Calculated properties

We ran r2SCAN+D3(BJ) on a free-standing 2D crystal of monoclinic Sc₂Sb₂Se₃Te₃ (Cm, monoclinic) (3-layer-thick film) (remark: doubtful) and found that its work function is 4.00 eV.
When rhombohedral Sc₂C₃N₆ (R-3c, rhombohedral) is calculated with SevenNet-l3i5 (machine-learned potential), the lowest optical phonon at the zone centre (negative if imaginary) is 80.57 cm⁻¹.
We ran DFT-HSE06 on orthorhombic Ca₃SnF₂ (Cmcm, orthorhombic) (biaxial ε∥ = -0.8%, (001) plane) and found that its calculated band gap is 1.44 eV.
We ran r2SCAN+rVV10 on rhombohedral Y₂GeTe (R-3m, rhombohedral) and found that its states at Fermi level with spin-orbit coupling is 0.11 per eV per atom.